At the BEEF-vdW level, PbTaSe2 in P-6m2 shows a cell volume V of 101.4 Å³ and a number of atoms in the cell of 4. At the r²SCAN level, Cs2KMoBrCl5 in I4mm shows a conventional cell volume of 652.7 Å³, a number of atoms in the cell of 20 and a volume per atom of 32.63 Å³. At the r²SCAN level, NiAuAg2 in R3m shows a cell volume V (hexagonal axes, Z = 3) of 189.0 Å³. At the r²SCAN+rVV10 level, Cs2(OH)I in P21/m shows a volume of the conventional unit cell of 333.5 Å³, a number of atoms in the cell of 10 and a volume per atom of 33.35 Å³. According to DFT-LDA, CrFeCoPb in F-43m has a unit cell volume (16 atoms) of 208.6 Å³. According to r²SCAN, FeCuNi3 in Imm2 has a unit cell volume (Z = 2) of 109.5 Å³. At the MACE-MPA-0 (machine-learned potential) level, Au7Ag2In2 in C2/m shows a unit-cell volume (22 atoms) of 440.1 Å³. According to r²SCAN, sodium aluminum hydroxycarbonate (NaAl(CO3)(OH)2) in Imma has a unit cell volume (40 atoms) of 389.6 Å³ and a volume per atom of 9.740 Å³. At the GGA-PBEsol level, PbSrHfS4 in Cmmm shows a unit cell volume of 699.4 Å³ and a number of formula units Z of 4. According to HSE06+D3, Lu2Sn2S5 in P-3m1 has a cell volume of 210.0 Å³ and a number of formula units Z of 1. According to r²SCAN+D4, C4O4N2SBr2 in C2/c has a cell volume V (Z = 4) of 865.8 Å³. At the r²SCAN+D3(BJ)+SOC level, niobium hemicarbide (Nb2C) in Pnnm shows a conventional cell volume (Z = 2) of 82.99 Å³. At the r²SCAN level, SrCa3Al4Si4 in P-6m2 shows a volume of the unit cell of 276.1 Å³, a number of formula units Z of 1 and a volume per atom of 23.01 Å³. At the rigid-ion Morse (force field) level, SnSiO4 in F-43m shows a unit cell volume of 540.8 Å³ and a number of formula units Z of 4. According to r²SCAN+D3(BJ), TiNb2WSe8 in Pmm2 has a unit cell volume of 261.8 Å³ and a number of formula units Z of 1. At the r²SCAN+rVV10 level, TiOsP in P-62m shows a unit cell volume of 123.7 Å³, a number of formula units Z of 3 and a volume per atom of 13.74 Å³.